Task: estimate the HSE06 + spin-orbit coupling result for YAgOTe (P4/nmm, #129).
Answer: ratio of electrical conductivity to relaxation time at 900 K without doping 4.6e-05 ×10¹⁸ per Ω m s